Computed values

* KHS (space group R3m, #160): AFQMC cohesive energy 3.004 eV/atom